- Sc4N (space group C2/c): DFT (r2SCAN) volume 20 Å³ per atom
- KGaPH (space group No. 156): DFT (r2SCAN) root-mean-square displacement of K along one axis at 298 K 0.147 Å, root-mean-square displacement of Ga along one axis at 298 K 0.101 Å, root-mean-square displacement of P along one axis at 298 K 0.106 Å, root-mean-square displacement of H along one axis at 298 K 0.178 Å
- pyrite-type SiAs2 (space group Pa-3), holes: r2SCAN with spin–orbit coupling (remark: The undoped crystal's own electrons and holes change the coefficient by 10 μV/K or more up to 10²¹ per cm³ at 300 K, up to 10²¹ at 600 K and up to 10²¹ at 900 K, and the second set's often at heavier doping and lower temperature too. Those values hang on the overlap, and on giving electrons and holes the same relaxation time. r2SCAN can close a real gap. HSE06 gives these bands no gap) thermopower at 300 K for a doping level of 1e+18 cm⁻³ 6 μV K⁻¹, thermopower at 300 K for a doping level of 1e+19 cm⁻³ 6 μV K⁻¹, thermopower at 300 K for a doping level of 1e+20 cm⁻³ 5 μV K⁻¹, thermopower at 300 K for a doping level of 1e+21 cm⁻³ 3 μV K⁻¹
- chalcopyrite beryllium silicon nitride, Al incorporated on the Be sublattice: r2SCAN with HSE06 band edges donor level (+/0) above Ev 4.80 eV, donor level (+/0) below Ec 0.07 eV